Simulation summary

compound; space group; method; remark; result
Ti4Ni2O; Fd-3m; rev-vdW-DF2; -; net moment 0.43 μB per formula unit
NiVSbO6; P-31c; r2SCAN+U; -; net moment per formula unit 0.00 μB
NbFe4Al5; Amm2; PBEsol; -; magnetic moment 0.00 μB per formula unit
LiSr2Mg7P2; P4/nmm; r2SCAN; -; magnetic moment 0.00 μB/formula unit
FeCo4; C2/m; SCAN; -; magnetic moment per formula unit 9.71 μB
Bi2CoO3(SO4); Pbcm; r2SCAN+U+rVV10; -; net magnetic moment per formula unit 0.00 μB
cubic double perovskite Ba2FeReO6; -; r2SCAN; -; net magnetic moment 3.0 μB/formula unit
MoAl2; P6_222; r2SCAN; -; total spin moment 0.00 μB per formula unit
FeCoIrAl; F-43m; r2SCAN; -; magnetic moment per formula unit 5.0 μB
ScMnCo4Al2; R-3m; r2SCAN; the magnetic order is undecided; total spin moment 4.15 μB per formula unit
Li6TeO6; R-3; r2SCAN; -; magnetic moment 0.00 μB/formula unit
TlTeO4; R-3m; r2SCAN+rVV10; the magnetic order is undecided; net moment 0.33 μB per formula unit
FeO; P63/mmc; AM05; other calculations of this phase find no net moment; net magnetic moment per formula unit 4.00 μB
La2FeScO6; P4/mmm; MS2; another spin order may be lower; magnetic moment 1.0 μB per formula unit
SrCu; P6_3/mmc; r2SCAN; -; net magnetic moment 0.00 μB per formula unit
PtPO2F6; Cmmm; PBEsol+SOC; another spin order may be lower; magnetic moment 0.82 μB per formula unit
Sn5Sb6; P4/nmm; r2SCAN; -; magnetic moment 0.00 μB per formula unit
W4As3S8; P-3; vdW-DF-cx; -; net moment 0.00 μB per formula unit
Mg2NiZn7O10; Cm; r2SCAN; another spin order may be lower; total spin moment per formula unit 2.04 μB
NbCuGe; P4/nmm; r2SCAN; -; net moment 0.00 μB/formula unit
Y2CuGe4O12; P-1; r2SCAN+U+rVV10; the magnetic order is undecided; net magnetic moment per formula unit 1.00 μB
EuY; R3m; r2SCAN; -; net moment 0.00 μB/formula unit
Mg2NbN3; Cmme; r2SCAN; -; net moment per formula unit 0.00 μB
TiNb2Mo; Fm-3m; r2SCAN; -; magnetic moment 0.00 μB/formula unit
TaCoAs2; Pnma; r2SCAN+rVV10; -; magnetic moment 0.00 μB per formula unit
Ni2Mn3O8; Pmn2_1; r2SCAN+U; -; net magnetic moment 5.00 μB/formula unit
TaRu2Fe; Fm-3m; vdW-DF2; -; magnetic moment 4.55 μB/formula unit
Hf6CBr12; R-3; r2SCAN+rVV10; -; total spin moment 0.00 μB/formula unit
ZrTaMn3Ni; R3m; r2SCAN; -; magnetic moment per formula unit 7.67 μB
Ba2NpRuO6; Fm-3m; r2SCAN; -; total magnetic moment 1.0 μB per formula unit
CrVO4; Imma; rSCAN; other calculations of this phase find no net moment; total magnetic moment 3.0 μB/formula unit
La2Co5Zn12; R-3m; r2SCAN; -; magnetic moment 8.53 μB/formula unit